Computed values

Calculations on monoclinic Tl2TeI6 (No. 14) with DFT-LDA yield an E_form of -0.33 eV per atom.
With r2SCAN+rVV10, we obtain for BiGa2Se4 (P4/nnc) an E_form of -0.63 eV per atom.
With r2SCAN meta-GGA, we obtain for orthorhombic Zn2SnGeN4 (No. 31) an E_form of -0.19 eV per atom.
Calculations on orthorhombic Ba2Cu3Ge5 (No. 72) with r2SCAN meta-GGA yield an E_form of -0.34 eV per atom.
As measured, FeVO4 (P-1) has a formation enthalpy of -277.72 kcal/mol, or -2.0072 eV/atom (298 K). With r2SCAN+U, we obtain for FeVO4 (C2/m) an E_form of -2.04 eV per atom.
With r2SCAN meta-GGA, we obtain for Sc8IrAg2 (C2/m) an E_form of -0.35 eV per atom.
With r2SCAN meta-GGA, we obtain for Sr5In4Sn (P4/mmm) an E_form of -0.56 eV per atom.
Calculations on TiMo4Ga2 (Pmmm) with r2SCAN meta-GGA yield an E_form of -0.26 eV per atom.
Calculations on hexagonal LaAg2Al3 (No. 191) with rMS-RPBEl yield an E_form of -0.45 eV per atom.
Calculations on monoclinic Sc4SiS2 (No. 12) with r2SCAN meta-GGA yield an E_form of -1.40 eV per atom.
Experiment gives ZrTiO4 (Pbcn) a formation enthalpy of -2024.1 kJ/mol, or -3.4964 eV/atom (298 K). With HSE06 hybrid DFT, we obtain for tetragonal ZrTiO4 (No. 119) (remark: doubtful: it includes the strain energy of another functional's geometry) an E_form of -3.42 eV per atom.
Calculations on orthorhombic LiBa2AlGe2 (No. 72) with r2SCAN meta-GGA yield an E_form of -0.63 eV per atom.
Calculations on trigonal SrPdV2O8 (No. 164) with r2SCAN meta-GGA yield an E_form of -2.16 eV per atom.
Calculations on cubic ZnGaAl (No. 216) with DFT (PBEsol) yield an E_form of 0.04 eV per atom.
With r2SCAN+rVV10, we obtain for rhombohedral CsSmSe2 (No. 166) an E_form of -2.04 eV per atom.
Calculations on rhombohedral Ba3Mg3SbAs2H3 (No. 146) with r2SCAN+D3(BJ) (remark: doubtful: it includes the strain energy of another functional's geometry) yield an E_form of -0.98 eV per atom.
Calculations on orthorhombic RbAuPaTe3 (No. 63) with r2SCAN+rVV10 yield an E_form of -0.97 eV per atom.
With r2SCAN+rVV10, we obtain for monoclinic In2GaI8 (No. 12) an E_form of -0.50 eV per atom.
Calculations on FrAuBr3 (I4/mmm) with r2SCAN+rVV10 yield an E_form of -1.01 eV per atom.
Calculations on trigonal BaCaNiF6 (No. 163) with r2SCAN+U yield an E_form of -3.53 eV per atom.
As measured, Sb2O3 (Fd-3m) has a formation enthalpy of -708.8 kJ/mol (cubic, 298 K). Calculations on cubic Sb2O3 with HSE06+D3 yield an E_form of -1.29 eV per atom.
Calculations on tetragonal Pd5Au2Bi (No. 139) with r2SCAN meta-GGA yield an E_form of -0.19 eV per atom.
Calculations on FeNi2Pd8 (C2/m) with r2SCAN meta-GGA yield an E_form of -0.06 eV per atom.
With r2SCAN meta-GGA, we obtain for orthorhombic Cs2AuBi (No. 63) an E_form of -0.52 eV per atom.
Calculations on ZrPt2SSe5 (Cm) with rVV10 yield an E_form of -0.65 eV per atom.
Calculations on BiMnSe2I (C2/m) with r2SCAN+rVV10 yield an E_form of -0.66 eV per atom.
With rMS-RPBEl, we obtain for tetragonal LaPt4Zn2 (No. 139) (remark: doubtful: it includes the strain energy of another functional's geometry) an E_form of -0.63 eV per atom.
Calculations on LaYAgAl (P4mm) with r2SCAN meta-GGA yield an E_form of -0.38 eV per atom.
Calculations on tetragonal MoCr2Ga (No. 131) with r2SCAN meta-GGA yield an E_form of 0.01 eV per atom.
With r2SCAN meta-GGA, we obtain for triclinic Lu3CuO6 (No. 2) an E_form of -3.05 eV per atom.
Calculations on orthorhombic CoPO4 (No. 29) with r2SCAN+U yield an E_form of -1.89 eV per atom.
Calculations on monoclinic RbHBrCl (No. 8) with r2SCAN+rVV10 yield an E_form of -1.28 eV per atom.